DFT results

r2SCAN run on LaMg2Ga2 in I4/mmm finished: unit cell volume = 229.0 Å³, number of formula units Z = 2, volume per atom = 22.90 Å³
r2SCAN run on Mn5Cr2N2 in C2/m finished: unit cell volume (Z = 2) = 221.4 Å³
revPBE+D3(BJ) run on In2CS in R3m finished: unit cell volume (hexagonal axes, Z = 3) = 249.0 Å³
r2SCAN run on BaCa2 in I4/mmm finished: unit cell volume (6 atoms) = 304.7 Å³, volume per atom = 50.79 Å³
PET-OMAD-S (machine-learned potential) run on Zn2PtZr in F-43m finished: unit cell volume = 253.7 Å³, number of atoms in the cell = 16
r2SCAN run on TbRu2Ge2 in I4/mmm finished: unit cell volume (10 atoms) = 176.4 Å³, volume per atom = 17.64 Å³
r2SCAN run on TaHfB2P in P3m1 finished: unit cell volume (Z = 1) = 61.00 Å³
PBEsol run on NbSi2C3 in P3m1 finished: unit cell volume = 139.5 Å³, number of formula units Z = 2
r2SCAN run on rock salt LaO in Fm-3m finished: unit cell volume (8 atoms) = 136.5 Å³
MACE-MPA-0 (machine-learned potential) run on Pt2Co7Y3 in R-3m finished: unit cell volume (hexagonal axes) = 561.7 Å³, number of atoms in the cell = 36
PBE run on ZnHgTe2 in P-4m2 finished: unit cell volume = 131.3 Å³, number of formula units Z = 1
r2SCAN run on CsBr3 in R-3m finished: unit cell volume (hexagonal axes, 12 atoms) = 458.3 Å³, volume per atom = 38.19 Å³